Bi2RuFeO6 in No. 146 by DFT-PBEsol (remark: another spin order may be lower) -> magnetic moment 3.88 μB/formula unit
ReGa in P63/mmc by DFT (r2SCAN) -> total magnetic moment 0.00 μB/formula unit
Heusler FeCo2Ge in Fm-3m by WC -> total magnetic moment per formula unit 5.49 μB
NaSn2N2 in No. 166 by r2SCAN+rVV10 -> total magnetic moment 0.00 μB/formula unit